First-principles data

r2SCAN+rVV10 gives K2ScInI6 [R3] a per-atom electron population of the occupied I(5p) states of 5.5 and an I 5p-band center vs. VBM (occupied states) of -2.01 eV.
r²SCAN predicts that LaAc4Pt4 [C2/m] has a heat of formation of -1.17 eV per atom.